DFT results

r²SCAN+rVV10 predicts that a-Ge0.42Se0.31As0.27 (remark: a learned potential made the glass) has a density of 4.842 g/cm³, a Young's modulus of 35.575 GPa, a mean coordination of 3.103, a mean bond length of 2.465 Å and a formation energy of -0.024 eV/atom. r²SCAN predicts that Ba3SrIr2O9 (space group C2/c) has a density of 7.38 g/cm³. r²SCAN predicts that MgGa2GeO6 (space group R3) has a density of 5.75 g/cm³, an energy above competing phases of 34 meV/atom and a cohesive energy of 5.02 eV/atom. r²SCAN+rVV10 predicts that Ca4GaN (space group Cmcm) has a density of 2.65 g/cm³.